Computed values

Task: estimate the r²SCAN+rVV10 result for CsLi$_{2}$OsBr$_{8}$ (No. 2).
Answer: volume of the conventional unit cell (Z = 1) 352.8 Å³

Task: estimate the BLYP result for strontium (No. 225) (remark: doubtful: the pseudopotential, basis or grid may have caused an error).
Answer: volume of the conventional unit cell (4 atoms) 202.5 Å³